Computed values

Task: estimate the r2SCAN meta-GGA result for intermetallic Pd5CuAu6 in Cmmm.
Answer: energy above the hull (EAH) 26 meV atom⁻¹, cohesive energy 3.84 eV per atom, density of states at the Fermi energy 0.29 per eV per atom, bare electronic specific heat coefficient γ 8.3 mJ/(mol K²), theoretical density 15.35 g/cm3 and formation energy per atom including spin-orbit coupling -0.097 eV per atom

Task: estimate the r2SCAN meta-GGA result for intermetallic IrPdZnSn in I-4m2.
Answer: energy above the hull (EAH) 111 meV atom⁻¹, cohesive energy 4.30 eV per atom, density of states at the Fermi energy 0.31 per eV per atom, bare electronic specific heat coefficient γ 2.88 mJ/(mol K²), theoretical density 12.89 g/cm3 and formation energy per atom including spin-orbit coupling -0.298 eV per atom

Q: What does r²SCAN+rVV10 give for NiSe4Ta2Te in Cmcm?
A: The energy above the hull (EAH) is 19 meV atom⁻¹, the cohesive energy is 5.10 eV per atom, the density of states at the Fermi energy is 0.23 per eV per atom, the bare electronic specific heat coefficient γ is 4.32 mJ/(mol K²), the theoretical density is 7.77 g/cm3 and the formation energy per atom including spin-orbit coupling is -0.739 eV per atom.

Task: estimate the r2SCAN meta-GGA result for intermetallic MgNbRhIr in F-43m.
Answer: energy above the hull (EAH) 41 meV atom⁻¹, cohesive energy 5.74 eV per atom, density of states at the Fermi energy 0.81 per eV per atom, bare electronic specific heat coefficient γ 7.64 mJ/(mol K²), theoretical density 11.1 g/cm3 and formation energy per atom including spin-orbit coupling -0.555 eV per atom

Q: What does r2SCAN meta-GGA give for intermetallic BaMg2Ag4Zn in R-3m?
A: The energy above the hull (EAH) is 105 meV atom⁻¹, the cohesive energy is 2.43 eV per atom, the density of states at the Fermi energy is 0.42 per eV per atom, the bare electronic specific heat coefficient γ is 7.84 mJ/(mol K²) and the theoretical density is 6.25 g/cm3.

Q: What does r2SCAN meta-GGA give for AsCrSb4Zr10 in I422?
A: The energy above the hull (EAH) is 31 meV atom⁻¹, the cohesive energy is 5.32 eV per atom, the density of states at the Fermi energy is 0.71 per eV per atom, the bare electronic specific heat coefficient γ is 26.7 mJ/(mol K²), the theoretical density is 7.43 g/cm3 and the formation energy per atom including spin-orbit coupling is -0.728 eV per atom.

Q: What does r2SCAN meta-GGA give for intermetallic NiCu in Cm?
A: The energy above the hull (EAH) is 65 meV atom⁻¹, the cohesive energy is 4.21 eV per atom, the density of states at the Fermi energy is 0.80 per eV per atom, the bare electronic specific heat coefficient γ is 3.76 mJ/(mol K²) and the theoretical density is 9.28 g/cm3.

Task: estimate the r2SCAN meta-GGA result for intermetallic Y3AgZn2 in P4/mmm.
Answer: energy above the hull (EAH) 0.0 meV atom⁻¹, cohesive energy 3.40 eV per atom, density of states at the Fermi energy 0.79 per eV per atom, bare electronic specific heat coefficient γ 11.16 mJ/(mol K²) and theoretical density 6.08 g/cm3

Task: estimate the r²SCAN+rVV10 result for La6Co2C in C2/m.
Answer: energy above the hull (EAH) 87 meV atom⁻¹, cohesive energy 4.80 eV per atom, density of states at the Fermi energy 0.67 per eV per atom, bare electronic specific heat coefficient γ 14.31 mJ/(mol K²) and theoretical density 6.17 g/cm3

Q: What does r2SCAN meta-GGA give for Cr2FeIr3 in Cmmm?
A: The energy above the hull (EAH) is 0.0 meV atom⁻¹, the cohesive energy is 5.76 eV per atom, the density of states at the Fermi energy is 0.64 per eV per atom, the bare electronic specific heat coefficient γ is 9.00 mJ/(mol K²), the theoretical density is 15.19 g/cm3 and the formation energy per atom including spin-orbit coupling is -0.253 eV per atom.

Task: estimate the r2SCAN meta-GGA result for intermetallic SrPdSn3 in I4mm.
Answer: energy above the hull (EAH) 0.0 meV atom⁻¹, cohesive energy 3.73 eV per atom, density of states at the Fermi energy 0.36 per eV per atom, bare electronic specific heat coefficient γ 4.25 mJ/(mol K²), theoretical density 6.94 g/cm3 and formation energy per atom including spin-orbit coupling -0.589 eV per atom

Task: estimate the r2SCAN meta-GGA result for intermetallic YScMg14 in P4/mmm.
Answer: energy above the hull (EAH) 16 meV atom⁻¹, cohesive energy 2.02 eV per atom, density of states at the Fermi energy 0.53 per eV per atom, bare electronic specific heat coefficient γ 20.0 mJ/(mol K²) and theoretical density 2.12 g/cm3

Q: What does r2SCAN meta-GGA give for Ni4Zn9 in I-43m?
A: The energy above the hull (EAH) is 68 meV atom⁻¹, the cohesive energy is 2.60 eV per atom, the density of states at the Fermi energy is 0.57 per eV per atom, the bare electronic specific heat coefficient γ is 17.6 mJ/(mol K²) and the theoretical density is 8.19 g/cm3.

Task: estimate the r2SCAN meta-GGA result for intermetallic Dy3Pt2Ga9 in Immm (remark: 4f levels left out).
Answer: energy above the hull (EAH) 13 meV atom⁻¹, density of states at the Fermi energy 0.27 per eV per atom, bare electronic specific heat coefficient γ 9.1 mJ/(mol K²), theoretical density 9.84 g/cm3 and formation energy per atom including spin-orbit coupling -0.758 eV per atom

Q: What does r2SCAN meta-GGA give for strontium calcium palladium silicide (SrCaPdSi3) in Fmmm?
A: The energy above the hull (EAH) is 14 meV atom⁻¹, the cohesive energy is 4.37 eV per atom, the density of states at the Fermi energy is 0.33 per eV per atom, the bare electronic specific heat coefficient γ is 4.68 mJ/(mol K²) and the theoretical density is 4.00 g/cm3.

Q: What does r2SCAN meta-GGA give for intermetallic Ca2Au5Zn4 in Immm?
A: The energy above the hull (EAH) is 98 meV atom⁻¹, the cohesive energy is 2.91 eV per atom, the density of states at the Fermi energy is 0.34 per eV per atom, the bare electronic specific heat coefficient γ is 8.8 mJ/(mol K²), the theoretical density is 10.04 g/cm3 and the formation energy per atom including spin-orbit coupling is -0.456 eV per atom.

Task: estimate the r2SCAN meta-GGA result for nickel zinc germanide (Ni3Zn2Ge) in P-3m1.
Answer: energy above the hull (EAH) 15 meV atom⁻¹, cohesive energy 3.71 eV per atom, density of states at the Fermi energy 0.49 per eV per atom, bare electronic specific heat coefficient γ 6.90 mJ/(mol K²) and theoretical density 8.95 g/cm3

Q: What does r2SCAN meta-GGA give for lithium cerium manganese selenide (Li3Ce2MnSe6) in C2/m?
A: The energy above the hull (EAH) is 25 meV atom⁻¹, the cohesive energy is 4.20 eV per atom, the density of states at the Fermi energy is 0.87 per eV per atom, the bare electronic specific heat coefficient γ is 24.6 mJ/(mol K²) and the theoretical density is 4.96 g/cm3.

Q: What does r2SCAN meta-GGA give for Ti2CN in R-3m?
A: The energy above the hull (EAH) is 8 meV atom⁻¹, the cohesive energy is 6.94 eV per atom, the density of states at the Fermi energy is 0.33 per eV per atom, the bare electronic specific heat coefficient γ is 3.12 mJ/(mol K²) and the theoretical density is 5.16 g/cm3.

Q: What does r2SCAN meta-GGA give for SrPt2GeSb in P21/m?
A: The energy above the hull (EAH) is 0.0 meV atom⁻¹, the cohesive energy is 4.78 eV per atom, the density of states at the Fermi energy is 0.40 per eV per atom, the bare electronic specific heat coefficient γ is 4.75 mJ/(mol K²), the theoretical density is 10.38 g/cm3 and the formation energy per atom including spin-orbit coupling is -0.838 eV per atom.

Q: What does r2SCAN meta-GGA give for scandium iron nickel silicide (ScFeNiSi2) in I-4m2?
A: The energy above the hull (EAH) is 43 meV atom⁻¹, the cohesive energy is 5.18 eV per atom, the density of states at the Fermi energy is 0.58 per eV per atom, the bare electronic specific heat coefficient γ is 6.85 mJ/(mol K²) and the theoretical density is 5.14 g/cm3.

Q: What does r2SCAN meta-GGA give for intermetallic La4PtIn12 in Im-3m?
A: The energy above the hull (EAH) is 3 meV atom⁻¹, the cohesive energy is 3.60 eV per atom, the density of states at the Fermi energy is 0.24 per eV per atom, the bare electronic specific heat coefficient γ is 9.5 mJ/(mol K²), the theoretical density is 8.01 g/cm3 and the formation energy per atom including spin-orbit coupling is -0.649 eV per atom.

Task: estimate the r2SCAN meta-GGA result for intermetallic TiIrPt2 in P4/mmm.
Answer: energy above the hull (EAH) 18 meV atom⁻¹, cohesive energy 6.65 eV per atom, density of states at the Fermi energy 0.58 per eV per atom, bare electronic specific heat coefficient γ 5.48 mJ/(mol K²), theoretical density 17.76 g/cm3 and formation energy per atom including spin-orbit coupling -0.847 eV per atom

Task: estimate the r²SCAN+U result for rubidium copper palladium chloride (Rb3Cu2PdCl9) in P-3m1.
Answer: energy above the hull (EAH) 16 meV atom⁻¹, density of states at the Fermi energy 0.16 per eV per atom, bare electronic specific heat coefficient γ 5.7 mJ/(mol K²) and theoretical density 3.82 g/cm3